Simulation summary

compound	space group	functional	remark	result
In<sub>3</sub>S<sub>5</sub>	C2	DFT-r2SCAN	-	volume of the conventional unit cell 813.4 Å³; number of atoms in the cell 32; volume per atom 25.42 Å³
ZrSi5C3Ge3	P3m1	DFT-r2SCAN	-	volume of the conventional unit cell 179.2 Å³; number of atoms in the cell 12
CaLa2ZrO6	R-3	optB88-vdW	-	volume of the conventional unit cell (hexagonal axes, Z = 3) 447.3 Å³
Cs<sub>2</sub>Hg<sub>3</sub>Hf<sub>2</sub>S<sub>8</sub>	P-1	DFT-PBEsol	-	volume of the conventional unit cell (Z = 1) 426.8 Å³; volume per atom 28.46 Å³
rutile NiF<sub>2</sub>	-	r2SCAN+U	-	volume of the conventional unit cell 66.84 Å³; number of atoms in the cell 6; volume per atom 11.14 Å³
GeSb2S4	R3m	r2SCAN+rVV10	-	volume of the conventional unit cell (hexagonal axes, Z = 3) 489.3 Å³; volume per atom 23.30 Å³
MnNi<sub>5</sub>	Cmmm	OFR2	-	volume of the conventional unit cell 129.0 Å³; number of atoms in the cell 12
VWC<sub>2</sub>	Imm2	DFT-PBEsol	-	volume of the conventional unit cell (8 atoms) 77.75 Å³
CdZnCl4	C2/m	PBE+D3(BJ)	-	volume of the conventional unit cell 278.8 Å³; number of formula units Z 2; volume per atom 23.23 Å³
In2SSeTe	Pm	rev-vdW-DF2	-	volume of the conventional unit cell 289.0 Å³; number of atoms in the cell 10
TlInS<sub>2</sub>-III	-	r2SCAN+rVV10	-	volume of the conventional unit cell 189.6 Å³; number of atoms in the cell 8
Hf<sub>2</sub>MnCo<sub>6</sub>	Fmmm	DFT-r2SCAN	-	volume of the conventional unit cell (36 atoms) 473.8 Å³
Ta<sub>2</sub>AsO<sub>6</sub>F	Imma	DFT-r2SCAN	-	volume of the conventional unit cell (Z = 4) 553.6 Å³
SrPt2Si2	P4/nmm	DFT-r2SCAN	-	volume of the conventional unit cell 183.3 Å³; number of atoms in the cell 10; volume per atom 18.33 Å³
Cs<sub>2</sub>AgCuCl<sub>6</sub>	I4/mmm	DFT-PBEsol	-	volume of the conventional unit cell (Z = 2) 519.6 Å³
Pr<sub>3</sub>TiSb<sub>5</sub>	P6<sub>3</sub>/mcm	DFT-r2SCAN	-	volume of the conventional unit cell 493.7 Å³; number of formula units Z 2; volume per atom 27.43 Å³
Pb4HgTe5	C2/m	DFT-HSE06	-	volume of the conventional unit cell (Z = 2) 667.6 Å³; volume per atom 33.38 Å³
TaWMo	Fmm2	DFT-PBE	-	volume of the conventional unit cell (Z = 4) 200.1 Å³; volume per atom 16.68 Å³
Sb<sub>2</sub>Te<sub>2</sub>Se	R-3m	r2SCAN+rVV10	-	volume of the conventional unit cell (hexagonal axes, Z = 6) 924.9 Å³
WMoS2Te2	Pm	PET-OMat-S+D3(BJ) (machine-learned potential)	-	volume of the conventional unit cell 123.0 Å³; number of formula units Z 1
Ca<sub>3</sub>Ni<sub>7</sub>SiGe	R3m	DFT-PBEsol	-	volume of the conventional unit cell (hexagonal axes, 36 atoms) 523.7 Å³; volume per atom 14.55 Å³
CdVPd<sub>2</sub>	P4/mmm	DFT-r2SCAN	-	volume of the conventional unit cell 61.46 Å³; number of formula units Z 1
VNbN<sub>2</sub>	P-6m2	PET-OMat-S (machine-learned potential)	-	volume of the conventional unit cell (4 atoms) 39.63 Å³; volume per atom 9.908 Å³
Mg<sub>7</sub>In	P-6m2	SCAN	-	volume of the conventional unit cell (Z = 1) 178.0 Å³
AgCoS2	R-3m	DFT-r2SCAN	-	volume of the conventional unit cell (hexagonal axes, Z = 3) 205.9 Å³
CsCu<sub>3</sub>S<sub>2</sub>	P-3m1	DFT-PBEsol	-	volume of the conventional unit cell (6 atoms) 157.8 Å³
IrNi<sub>3</sub>	Pm-3m	PET-OMat-S (machine-learned potential)	-	volume of the conventional unit cell 47.19 Å³; number of formula units Z 1; volume per atom 11.80 Å³
Li2HfMoO4	I-4m2	DFT-r2SCAN	-	volume of the conventional unit cell 154.1 Å³; number of formula units Z 2; volume per atom 9.630 Å³
Cr<sub>4</sub>Si	R-3m	DFT-r2SCAN	-	volume of the conventional unit cell (hexagonal axes, 15 atoms) 176.5 Å³; volume per atom 11.77 Å³
Sc2S2Se	R-3m	HSE06+D3(BJ)	-	volume of the conventional unit cell (hexagonal axes, 15 atoms) 318.9 Å³
SrWO<sub>3</sub>	Imma	PET-OMat-S (machine-learned potential)	-	volume of the conventional unit cell (Z = 4) 274.2 Å³
Au<sub>2</sub>AsPO<sub>8</sub>	C2	WC	doubtful: it relaxed to a cell whose proportions differ from the given one's by over 8%	volume of the conventional unit cell 368.7 Å³; number of formula units Z 2; volume per atom 15.36 Å³